First-principles data

1. hafnium vanadium carbide HfV3C4 (space group Pm-3m): r2SCAN volume of the conventional unit cell (Z = 1) 79.12 Å³
2. Na3Cl2Br (space group P-6m2): PBEsol volume of the conventional unit cell 141.5 Å³, number of atoms in the cell 6, volume per atom 23.59 Å³
3. cubic CsMnF3 (space group Pm-3m): PBE (remark: not the ground state) volume of the conventional unit cell (Z = 1) 84.28 Å³, volume per atom 16.86 Å³
4. iridium chromium oxide IrCr2O6 (space group P42/mnm): PBE+U volume of the conventional unit cell (Z = 2) 191.0 Å³, volume per atom 10.61 Å³
5. sodium aluminum gallium selenide Na2AlGaSe4 (space group I-42m): r²SCAN-L volume of the conventional unit cell 366.8 Å³, number of formula units Z 2
6. copper cadmium iodide CuCdI3 (space group C2/m): rVV10 volume of the conventional unit cell 674.1 Å³, number of atoms in the cell 20
7. potassium thorium plutonium selenide K3Th2PuSe6 (space group C2/m): r²SCAN+rVV10 volume of the conventional unit cell (Z = 2) 722.2 Å³
8. Pd2AgY3Si2Ge (space group Amm2): r2SCAN volume of the conventional unit cell (Z = 2) 348.2 Å³, volume per atom 19.35 Å³
9. lanthanum copper silicide LaCuSi (space group P63/mmc): HISS volume of the conventional unit cell (6 atoms) 129.4 Å³
10. lanthanum yttrium silicide LaY2Si4 (space group Immm): r2SCAN volume of the conventional unit cell (Z = 2) 302.5 Å³
11. wolframite-type MoMgO4 (space group P2/c): r²SCAN+rVV10 volume of the conventional unit cell (Z = 2) 129.3 Å³, volume per atom 10.78 Å³
12. Sc2PdB3C3Bi (space group P-6): r2SCAN volume of the conventional unit cell 279.6 Å³, number of formula units Z 2